Computed values

| crystal | space group | case | theory | remark | result |
|---|---|---|---|---|---|
| La2MnO6 | C2/c | - | r2SCAN+U shifted to the HSE06 gap | - | refractive index at long wavelengths 2.23; electronic permittivity 4.98; refractive index at 589 nm 2.40; birefringence at long wavelengths 0.090; birefringence at 589 nm 0.224; onset of direct absorption at 1 per μm 2.11 eV |
| orthorhombic ordered Cd0.2Hg0.6Zn0.2Se | Imm2 | - | DFT (r2SCAN) | - | lowest optical phonon at the zone centre (negative if imaginary) 15.22 cm⁻¹ |
| CaAg (001) (Cmcm)/CdSe (10-10) (P63mc) stack | - | - | r2SCAN+rVV10 | this method failed a lab check: work of separation | work of separation 1.20 J/m² |
| orthorhombic LiRh2Zn3 intermetallic | Cmmm | - | DFT (r2SCAN) | - | field gradient Vzz (Li) 0.23 ×10²¹ V/m²; field gradient's asymmetry (Li) 0.12; quadrupole coupling size (Li) 0.220 MHz; highest NQR line (Li) 0.110 MHz; field gradient Vzz (Rh) -3.21 ×10²¹ V/m²; field gradient's asymmetry (Rh) 0.14 |
| tetragonal ordered Zr0.75Ti0.25N | I4/mmm | - | DFT (r2SCAN) | - | magnetic moment 0.00 μB per atom |
| cubic SrCs2GeCl6 | Fm-3m | - | r2SCAN+rVV10 shifted to the HSE06 gap | - | onset of direct absorption at 10 per μm 4.90 eV; direct absorption at 589 nm 0.00 per μm; efficiency of an ideal solar cell 0.5 μm thick by direct absorption 0.0 % |
| tetragonal yttrium scandium silver nitride YSc2AgN | P4/mmm | - | DFT (r2SCAN) | - | mean interband ε2 from 800 to 2500 nm 18 |
| A15 IrTi3(110) | - | Ti termination above Ti and Ir and, on the other side, Ti termination above Ir | DFT (r2SCAN) | - | mean surface energy 2.24 J/m²; mean tensile surface stress averaged over directions 0.6 N/m |
| monoclinic BaMnPO4F2 | P21/c | - | r2SCAN+U | - | electron density of states mass 15 m_e; effective density of conduction states at 300 K 1.5e+21 per cm³; distance to the next conduction band of its spin 0.00 eV; hole mass 6.0 m_e; hole density of states mass 9.9 m_e; effective density of valence states at 300 K 7.9e+20 per cm³ |
| tetragonal MnSr2SbO6 | I4/m | - | r2SCAN+U | - | energy above hull 0.0 meV/atom; density 5.95 g/cm³; formation energy with spin-orbit coupling -2.530 eV/atom |
| NaCl (100) (Fm-3m)/CaCd2Sb2 (0001) (P-3m1) heterojunction | - | - | r2SCAN+rVV10 with HSE06 band edges | - | valence offset (film less substrate) -4.41 eV; conduction offset (film less substrate) 1.69 eV |
| C | Fd-3m | Mg on C's site next to interstitial C | hybrid DFT (HSE06) | - | binding energy (positive if they attract) (Mg_C(-1) + C_i(0) → Mg_C–C_i(-1)) 4.24 eV; binding energy (positive if they attract) (Mg_C(-2) + C_i(0) → Mg_C–C_i(-2)) 2.69 eV |
| CaTi2O4-type Cr2MgO4 | - | - | r2SCAN+U | - | elastic constant (C11) 401 GPa; elastic constant (C12) 109 GPa; elastic constant (C13) 71.0 GPa; elastic constant (C22) 389 GPa; elastic constant (C23) 145 GPa; elastic constant (C33) 385 GPa |
| SrLa2Bi9 | P4/mmm | - | r2SCAN+rVV10 | - | electrons per atom (filled shells, La 5d) 2.1; electrons per atom (filled shells, La 4f) 0.2; band centre from the Fermi level (filled shells, La 4f) -1.12 eV; electrons per atom (filled shells, Bi 6s) 1.8; band centre from the Fermi level (filled shells, Bi 6s) -10.90 eV; electrons per atom (filled shells, Bi 6p) 3.3 |
| CuPt-ordered InAs0.5P0.5 | - | - | r2SCAN+rVV10 | - | highest phonon frequency 330 cm-1; highest longitudinal phonon frequency at gamma 329 cm-1; mean phonon frequency 176 cm-1; Debye temperature of the mean phonon frequency 338 K; widest phonon gap 58 cm-1; zero point energy 32.8 meV/atom |
| rhombohedral CmHCl2 | R3m | at 600 K | r2SCAN+rVV10 | - | frequency below which heat is carried in 100 nm grains (50%) 63 cm-1; frequency below which heat is carried in 100 nm grains (90%) 115 cm-1 |
| Ni8GeSi2 | Immm | - | DFT (r2SCAN) | - | formation energy -0.36 eV per atom |
| hexagonal terbium iron aluminum sulfide Tb3FeAlS7 | P63 | - | DFT (r2SCAN) | - | mean spins with what they induce (Fe) 3.88 μB |
| tetragonal calcium gold arsenide Ca8AuAs5 | I-4 | - | hybrid DFT (HSE06) | - | computed least direct gap 1.67 eV; computed band gap with spin-orbit coupling 1.15 eV; computed least direct gap with spin-orbit coupling 1.39 eV |
| tetragonal Zr5Rh intermetallic | P4/mmm | - | DFT (r2SCAN) | - | bulk modulus 108 GPa |
| monoclinic Ra2P2S6 | P21/c | - | r2SCAN+rVV10 | - | computed band gap 3.45 eV |
| BaNi3Zn2 | P6/mmm | - | DFT (r2SCAN) | - | interband ε2 (3 eV) 12; interband ε2 (5 eV) 6.5 |
| rhombohedral ordered ScTe0.5S0.5 | R3m | - | DFT (r2SCAN) | - | magnetic moment 0.00 μB per atom |
| trigonal bismuth scandium vanadium oxide BiScV2O8 | P-3m1 | electrons | r2SCAN+SOC | - | Seebeck coefficient at 900 K (doping 1e+18 per cm³) -731 μV/K; Seebeck coefficient at 900 K (doping 1e+19 per cm³) -532 μV/K; Seebeck coefficient at 900 K (doping 1e+20 per cm³) -334 μV/K; Seebeck coefficient at 900 K (doping 1e+21 per cm³) -137 μV/K |
| monoclinic Pu2Tl2TeSe6 | C2/m | - | r2SCAN+rVV10 | - | magnetic moment 0.91 μB per atom |
| tetragonal SnHgCuAuS4 | I-4 | - | OFR2 | - | computed band gap 0.00 eV |
| monoclinic Hg2SBrCl | C2/m | - | r2SCAN+SOC | - | valence spin splitting 0.00 meV; valence spin splitting coefficient α 0.00 eV Å; conduction spin splitting 0.00 meV; conduction spin splitting coefficient α 0.00 eV Å |
| monoclinic barium silver nickel fluoride BaAg2NiF6 | P21/c | - | hybrid DFT (HSE06) | - | sizes of the largest moments within atomic spheres (Ni) 1.75 μB |
| orthorhombic ordered GeSe0.75S0.25 | Pmn21 | - | r2SCAN+rVV10 | - | density 5.21 g/cm³; energy above competing phases 75 meV/atom; cohesive energy 3.61 eV/atom |
| cubic NiRuAl2 intermetallic | Fm-3m | - | DFT (r2SCAN) | - | nearest neighbours (Ni–Al) 2.53 Å; nearest neighbours (Ru–Al) 2.53 Å |
| monoclinic Zr8AgAuIn2 intermetallic | C2/m | +3% biaxial strain in the (001) plane, other dimensions held | optB86b-vdW | - | computed band gap 0.00 eV |
| orthorhombic Na3LuC3O9 | Ama2 | - | DFT (r2SCAN) | - | field gradient Vzz (Lu) -5.20 ×10²¹ V/m²; field gradient's asymmetry (Lu) 0.61; quadrupole coupling size (Lu) 439 MHz; highest NQR line (Lu) 90.3 MHz |